| Crystal | Symmetry | Functional | Unit cell volume (Z = 1) [Å³] | Volume per atom [Å³] |
|---|---|---|---|---|
| CsYHgF6 | P312, trigonal | DFT-PBEsol | 199.3 | 22.14 |